1. NiPt4Al (Cmmm): DFT (r2SCAN) absolute value of eQV_zz/h at the aluminum nucleus 3.13 MHz, frequency of the uppermost Al NQR line 0.926 MHz
2. RbBaUO₄ (rubidium barium uranium oxide) (I4mm): r²SCAN+U absolute value of eQV_zz/h at the barium nucleus 54.0 MHz, frequency of the uppermost Ba NQR line 27.0 MHz
3. ScCrC2 (P63/mmc): DFT (r2SCAN) absolute value of eQV_zz/h at the chromium nucleus 20.2 MHz, frequency of the uppermost Cr NQR line 10.2 MHz, electric field gradient Vzz at C 0.81 ×10²¹ V/m², asymmetry parameter of the electric field gradient at C 0.07
4. F5 Mo1 O1 Rb2 (I4mm): r²SCAN+U absolute value of eQV_zz/h at the molybdenum nucleus 1.37 MHz, frequency of the uppermost Mo NQR line 0.412 MHz, electric field gradient Vzz at O -5.80 ×10²¹ V/m², asymmetry parameter of the electric field gradient at O 0.00, absolute value of eQV_zz/h at the oxygen nucleus 3.59 MHz, frequency of the uppermost O NQR line 1.08 MHz
5. SrPd2Ge (R-3m): DFT (r2SCAN) absolute value of eQV_zz/h at the palladium nucleus 154 MHz, frequency of the uppermost Pd NQR line 46.3 MHz, electric field gradient Vzz at Ge 9.96 ×10²¹ V/m², asymmetry parameter of the electric field gradient at Ge 0.00, absolute value of eQV_zz/h at the germanium nucleus 47.2 MHz, frequency of the uppermost Ge NQR line 7.87 MHz
6. Zr3InN (Cmcm): DFT (r2SCAN) absolute value of eQV_zz/h at the nitrogen nucleus 0.302 MHz, frequency of the uppermost N NQR line 0.274 MHz
7. Ta₄NiGe (tantalum nickel germanide) (P4/mcc): DFT (r2SCAN) absolute value of eQV_zz/h at the nickel nucleus 30.0 MHz, frequency of the uppermost Ni NQR line 15.0 MHz, electric field gradient Vzz at Ge 10.6 ×10²¹ V/m², asymmetry parameter of the electric field gradient at Ge 0.00, absolute value of eQV_zz/h at the germanium nucleus 50.1 MHz, frequency of the uppermost Ge NQR line 8.35 MHz
8. Hf-Nb-Al compound HfNbAl₂ (P4/mmm): DFT (r2SCAN) absolute value of eQV_zz/h at the niobium nucleus 38.2 MHz, frequency of the uppermost Nb NQR line 6.36 MHz, electric field gradient Vzz at Al -2.70 ×10²¹ V/m², asymmetry parameter of the electric field gradient at Al 0.08, absolute value of eQV_zz/h at the aluminum nucleus 9.57 MHz, frequency of the uppermost Al NQR line 2.87 MHz